First-principles data

TaRhGe (space group F4̄3m, #216) (temperature: 300, grain: 20) was studied in r²SCAN+rVV10, where its lattice thermal conductivity in its best direction at 300 K by the Boltzmann equation in r2SCAN equals 30.16 W/(m K), its mean lattice thermal conductivity with one isotope of each element at 300 K by the Boltzmann equation in r2SCAN equals 31.38 W/(m K), its share of the heat-carrying phonons' scattering that is by four-phonon collisions at 300 K by the Boltzmann equation in r2SCAN equals 2.5 %, its free path beyond which half of the heat is carried at 300 K by the Boltzmann equation in r2SCAN equals 81.6 nm, its lattice thermal conductivity along a at 300 K by the Boltzmann equation in r2SCAN equals 30.16 W/(m K) and its lattice thermal conductivity along b at 300 K by the Boltzmann equation in r2SCAN equals 30.16 W/(m K).
Within r2SCAN meta-GGA, a film of ZrCr₂ on GaN (0001) is found to have an interface energy of -0.57 J/m².